First-principles data

| Compound | Symmetry | System | Theory | Result |
|---|---|---|---|---|
| Ni6PtSb | Fm-3m | - | r2SCAN | surface energy of the lowest termination of the easiest face 1.09 J/m²; work function of the lowest termination of the easiest face 4.75 eV |
| Zr2Ir | I4/mcm | element: Ir | r2SCAN | surface energy of the lowest termination of the easiest face 1.80 J/m²; work function of the lowest termination of the easiest face 3.22 eV; share of Ir in the easiest face as seen from above 24 % |
| W2Mo3 | I4/mmm | - | r2SCAN | surface energy of the lowest termination of the easiest face 3.05 J/m²; work function of the lowest termination of the easiest face 4.57 eV |